- Tl3Hg2ScO3 (P21/m): r²SCAN+rVV10 cell volume V 364.7 Å³, number of atoms in the cell 18
- InTi3N3 (P4/mmm): r2SCAN unit cell volume 90.72 Å³, number of atoms in the cell 7
- Ba$_2$ZrGeO$_6$ (Fm$\bar{3}$m, No. 225): r²SCAN+rVV10 unit cell volume 524.4 Å³, number of formula units Z 4, volume per atom 13.11 Å³
- Sr$_2$Pb$_2$As$_3$Cl$_3$ (Cm, No. 8): PBE cell volume (Z = 2) 585.7 Å³
- Cs$_2$NbCl$_4$I$_2$ (I4/mmm, No. 139): PBEsol cell volume V 606.3 Å³, number of atoms in the cell 18
- VSi (Amm2, No. 38): PBE unit-cell volume 52.79 Å³, number of atoms in the cell 4
- Cs$_4$TaS$_4$Cl (Pmc2$_1$, No. 26): r2SCAN cell volume 834.4 Å³, number of atoms in the cell 20
- Sc$_4$B$_2$N$_3$ (P$\bar{3}$m1, No. 164): r2SCAN conventional cell volume (Z = 1) 98.46 Å³